DFT results

[r2SCAN+U+rVV10] CrSrCl4 [I4/mcm]: conventional cell volume (Z = 4) = 609.1 Å³, volume per atom = 25.38 Å³
[DFT (LDA)] GaHg2CuS4 [I-42m]: unit cell volume = 337.4 Å³, number of atoms in the cell = 16
[r2SCAN+D3(BJ)] MoWSe4 [C2/m]: cell volume V = 492.2 Å³, number of formula units Z = 4, volume per atom = 20.51 Å³
[r2SCAN+rVV10] C16H12Br2N4Zn [P-1]: cell volume V (70 atoms) = 800.1 Å³, volume per atom = 11.43 Å³